Calculated properties

Crystal; Symmetry; Theory; Result
Ga2NP; P-3m1, No. 164; r2SCAN meta-GGA; "volume of the unit cell 52.15 Å³; number of atoms in the cell 4"
Ag2GaBO4; I-4; r2SCANh; volume of the unit cell (Z = 2) 178.7 Å³
PdSnSe2; C2/m, No. 12; r2SCAN+rVV10; volume of the unit cell (Z = 2) 185.0 Å³
V4MnAl; P4/mmm, No. 123; r2SCAN meta-GGA; "volume of the unit cell 78.17 Å³; number of atoms in the cell 6"
Tl2TeCl6; Fm-3m, No. 225; DFT (PBE); "volume of the unit cell 1123 Å³; number of formula units Z 4"
AcAuAl2; Cmcm, No. 63; r2SCAN meta-GGA; "volume of the unit cell 379.2 Å³; number of atoms in the cell 16"
Nb2VC2; C2/m; r2SCAN meta-GGA; volume of the unit cell (20 atoms) 244.2 Å³
CGe8Si3; P3m1, No. 156; HSE06 hybrid DFT; "volume of the unit cell 242.6 Å³; number of atoms in the cell 12"